We ran TM on rhombohedral Sc₄C₃P (R3̄m) and found that its unit cell volume (hexagonal axes, Z = 3) is 337.4 Å³.

When tetragonal PbSbO₂Cl (I4mm) is calculated with rev-vdW-DF2, the unit cell volume is 187.1 Å³, the number of formula units Z is 2 and the volume per atom is 18.71 Å³.

We ran DFT-PBEsol on tetragonal Pt₃IrSi₂ (P4̄m2) and found that its unit cell volume is 89.99 Å³, its number of formula units Z is 1 and its volume per atom is 15.00 Å³.

When ullmannite-type IrBiTe is calculated with DFT-PBEsol, the cell volume (Z = 4) is 277.2 Å³.

When B4PAs2Sb (R3m) is calculated with DFT-r2SCAN, the cell volume (hexagonal axes) is 342.0 Å³ and the number of formula units Z is 3.

We ran r2SCAN+U on Rb2CeF6 (Fm-3m) and found that its unit cell volume is 735.8 Å³ and its number of atoms in the cell is 36.

We ran DFT-r2SCAN on tetragonal Ru₂PdPt₃ (P4/mmm) and found that its conventional cell volume is 87.78 Å³ and its number of formula units Z is 1.

We ran rSCAN on orthorhombic SnSi₃ (Fmm2) and found that its cell volume (16 atoms) is 395.5 Å³.

We ran DFT-r2SCAN on cubic VRuIrAl (F4̄3m) and found that its volume of the conventional unit cell is 215.5 Å³ and its number of formula units Z is 4.

We ran DFT-r2SCAN on rhombohedral Mo₂Cr₃Fe (R3̄m) and found that its unit-cell volume (hexagonal axes) is 226.6 Å³ and its number of atoms in the cell is 18.

We ran MACE-MPA-0 (machine-learned potential) on orthorhombic Ni₃Pd₃Ga₂ (Pmmm) and found that its unit cell volume is 106.8 Å³, its number of formula units Z is 1 and its volume per atom is 13.35 Å³.

We ran PET-MAD-S 1.6 (machine-learned potential) on HfSi2 (Fddd) and found that its cell volume V (24 atoms) is 383.8 Å³.

We ran SevenNet-l3i5 (machine-learned potential) on monoclinic GaInO₃ (Cm) and found that its volume of the unit cell (20 atoms) is 249.7 Å³ and its volume per atom is 12.48 Å³.

We ran PET-MAD-S 1.6 (machine-learned potential) on cubic NaCsGeF₆ (F4̄3m) and found that its unit cell volume (36 atoms) is 610.0 Å³ and its volume per atom is 16.95 Å³.

We ran SevenNet-l3i5 (machine-learned potential) on orthorhombic Mo₂Co₅Ni (Amm2) and found that its unit cell volume (Z = 2) is 185.8 Å³.

We ran DFT (LDA) on rhombohedral Pb₂SSe (R3̄m) and found that its unit cell volume (hexagonal axes) is 308.9 Å³ and its number of formula units Z is 3.

When orthorhombic Ti₂SnO₆ (Pbcn) is calculated with r2SCAN+rVV10, the volume of the conventional unit cell is 384.5 Å³ and the number of atoms in the cell is 36.

We ran optB88-vdW on MgO2 (Immm) and found that its unit cell volume (Z = 2) is 59.49 Å³.

We ran DFT-PBEsol on Ge7Sb (R3m) and found that its volume of the unit cell (hexagonal axes) is 482.0 Å³, its number of formula units Z is 3 and its volume per atom is 20.08 Å³.

When orthorhombic HfCoB₃ (Cmcm) is calculated with DFT-PBEsol, the unit cell volume (Z = 4) is 179.3 Å³ and the volume per atom is 8.965 Å³.

When trigonal In₄P₂AsSb (P3m1) is calculated with vdW-DF2, the unit-cell volume is 258.1 Å³ and the number of formula units Z is 1.

When orthorhombic YCoO₃ (Pnma) is calculated with r2SCAN+U, the unit cell volume is 205.0 Å³ and the number of formula units Z is 4.

When Sc3Co2Ag3 (P-62m) is calculated with SevenNet-l3i5 (machine-learned potential), the volume of the conventional unit cell is 140.8 Å³, the number of formula units Z is 1 and the volume per atom is 17.60 Å³.

When NiCu7 (Fm-3m) is calculated with DFT-r2SCAN, the unit cell volume (Z = 4) is 361.0 Å³.